DFT results

- FeC2O4·2H2O in C2/c, No. 15: r²SCAN+U+rVV10 electron DOS effective mass 3.1 m_e, CB effective density of states at 300 K 1.4e+20 cm^-3, separation between the lowest conduction band and the next one of the same spin 0.06 eV, hole DOS effective mass 31 m_e, effective DOS Nv (T = 300 K) 4.4e+21 cm^-3, valence-band separation Ev1 − Ev2 within the VBM spin channel 0.00 eV